Simulation summary

| compound | space group | system | theory | result |
|---|---|---|---|---|
| BaMo0.25Zr0.75O3 | No. 221 | random substitutional alloy | r2SCAN+U | average Mo–O nearest-neighbor distance 2.06 Å; average Zr–O nearest-neighbor distance 2.10 Å |
| CuGa0.75B0.25S2 | I-42d | random alloy | r2SCAN | average Ga–S nearest-neighbor distance 2.28 Å; average B–S nearest-neighbor distance 1.98 Å |
| B0.867Ni0.133As | No. 216 | random substitutional alloy | r2SCAN | average B–As nearest-neighbor distance 2.08 Å; average Ni–As nearest-neighbor distance 2.24 Å |
| Hf0.25Mn0.75B2 | No. 191 | random substitutional alloy | r2SCAN | average Hf–B nearest-neighbor distance 2.42 Å; average Mn–B nearest-neighbor distance 2.37 Å |